DFT results

Q: What does r²SCAN give for triclinic GaLuCs2O4 [P1]?
A: The unit cell volume is 1048 Å³ and the number of atoms in the cell is 48.

Task: estimate the r²SCAN+rVV10 result for Lu7Pd2Te2 [Imm2].
Answer: unit-cell volume (22 atoms) 550.7 Å³

Q: What does r²SCAN+rVV10 give for tetragonal BeZn3Te4 [I-42m]?
A: The unit cell volume (Z = 2) is 425.0 Å³ and the volume per atom is 26.56 Å³.

Task: estimate the PET-OMat-S (machine-learned potential) result for HfSnS4 [P21/c].
Answer: conventional cell volume (Z = 2) 275.1 Å³

Q: What does r²SCAN give for orthorhombic Re2GdSiC [Cmcm]?
A: The volume of the unit cell is 312.6 Å³ and the number of atoms in the cell is 20.

Task: estimate the DFT-LDA result for trigonal NbSi7C8 [P3m1].
Answer: cell volume 169.8 Å³, number of atoms in the cell 16 and volume per atom 10.61 Å³

Q: What does GGA-PBEsol give for tetragonal SnMg4Ge [P4/mmm]?
A: The unit cell volume is 140.6 Å³ and the number of atoms in the cell is 6.

Task: estimate the GGA-PBE result for hexagonal GaInY2O6 [P-6m2].
Answer: cell volume 137.2 Å³ and number of atoms in the cell 10

Q: What does HSE06+D3 give for trigonal Ga6W7P6O24Te14 [P3]?
A: The cell volume is 1056 Å³, the number of atoms in the cell is 57 and the volume per atom is 18.53 Å³.

Task: estimate the r²SCAN result for orthorhombic InRhLi6 [Amm2].
Answer: volume of the conventional unit cell 260.2 Å³ and number of formula units Z 2

Task: estimate the SevenNet-0 (machine-learned potential) result for monoclinic B2Al10AsP7Sb4 [Cm].
Answer: unit-cell volume 1082 Å³ and number of atoms in the cell 48

Q: What does r²SCAN give for hexagonal WZn3O5 [P-62m]?
A: The unit cell volume (Z = 6) is 669.1 Å³.

Task: estimate the SevenNet-l3i5 (machine-learned potential) result for rhombohedral MgGeN2 (magnesium germanium nitride) [R-3m].
Answer: cell volume V (hexagonal axes) 117.5 Å³ and number of atoms in the cell 12

Q: What does DFT-LDA give for trigonal GeSi5 [P3m1]?
A: The unit-cell volume (6 atoms) is 119.4 Å³.

Q: What does PET-MAD-S 1.6 (machine-learned potential) give for monoclinic SnAl2CdSb4 [Cm]?
A: The unit cell volume is 512.1 Å³ and the number of formula units Z is 2.

Task: estimate the PET-OMAD-S+D3(BJ) (machine-learned potential) result for hexagonal B2Cl3I3 [P-6].
Answer: volume of the conventional unit cell 245.9 Å³, number of formula units Z 1 and volume per atom 30.74 Å³